Formula  Space group  Method  Result
orthorhombic La₂RhN₃  Immm, No. 71  r2SCAN+rVV10  volume of the conventional unit cell (Z = 2) 183.5 Å³
cubic rubidium hexaiodostannate  Fm-3m, No. 225  DFT (PBE)  cell volume (Z = 4) 1673 Å³
GeSi2O6  C2  DFT (PBEsol)  unit-cell volume (Z = 2) 235.5 Å³
tetragonal NbW₄GeSi₉  I4mm, No. 107  DFT (PBE)  unit-cell volume 421.7 Å³; number of formula units Z 2
rhombohedral VNbSiN  R3m, No. 160  r2SCAN meta-GGA  unit cell volume (hexagonal axes, 12 atoms) 150.5 Å³; volume per atom 12.54 Å³
trigonal Na₄Mg₃Te  P321, No. 150  r2SCAN meta-GGA  unit-cell volume (8 atoms) 274.1 Å³; volume per atom 34.26 Å³
hexagonal OsO₂F₄  P6₁, No. 169  DFT-LDA  unit-cell volume (Z = 6) 492.5 Å³
rhombohedral In₂Al₃P₂As₃  R3m, No. 160  GFN1-xTB (tight binding)  volume of the conventional unit cell (hexagonal axes, 30 atoms) 697.8 Å³; volume per atom 23.26 Å³
triclinic iron(II) molybdate  P-1, No. 2  r2SCAN+rVV10  unit-cell volume (Z = 4) 314.4 Å³
AlB2-type ThNi₂  -  r2SCAN meta-GGA  cell volume V (3 atoms) 54.34 Å³
SrLaAsS  F-43m  r2SCAN meta-GGA  unit cell volume (Z = 16) 1860 Å³; volume per atom 29.07 Å³
hexagonal Lu₃Os₄Ge₂  P-62m, No. 189  r2SCAN meta-GGA  cell volume (9 atoms) 160.1 Å³
Ga2NAs  P3m1  DFT (PBE)  volume of the unit cell (4 atoms) 69.57 Å³
monoclinic RbBS₈  C2, No. 5  r2SCAN meta-GGA  unit-cell volume 515.0 Å³; number of formula units Z 2; volume per atom 25.75 Å³
Au  Fm-3m  r2SCAN meta-GGA  unit cell volume (4 atoms) 70.29 Å³
trigonal ordered ZnS₀.₅Te₀.₅  P3m1, No. 156  r2SCAN+D3(BJ)-ATM+SOC  cell volume (12 atoms) 283.5 Å³
B4Al2P5As  Pmm2  DFT (PBEsol)  volume of the conventional unit cell 174.1 Å³; number of atoms in the cell 12
GaAlSbAs  Pmm2  PET-OMat-S (machine-learned potential)  conventional cell volume 107.3 Å³; number of formula units Z 1
tetragonal Ti₂Sn₃O₁₀  P4₂/mnm, No. 136  MACE-MPA-0 (machine-learned potential)  volume of the unit cell (Z = 2) 353.6 Å³
stannite-type CZTS  -  r2SCAN meta-GGA  cell volume V 317.0 Å³; number of formula units Z 2
rhombohedral C₄F₆  R-3m, No. 166  SevenNet-l3i5+D3(BJ) (machine-learned potential)  unit cell volume (hexagonal axes) 388.9 Å³; number of atoms in the cell 30; volume per atom 12.96 Å³
rhombohedral KBOC  R3m, No. 160  r2SCAN0  unit-cell volume (hexagonal axes) 768.0 Å³; number of atoms in the cell 60; volume per atom 12.80 Å³
lithium fluoride  -  PBEsol+D3  volume of the conventional unit cell (Z = 4) 62.72 Å³
rhombohedral silver indium sulfide  R3m, No. 160  r2SCAN meta-GGA  unit cell volume (hexagonal axes, Z = 3) 262.9 Å³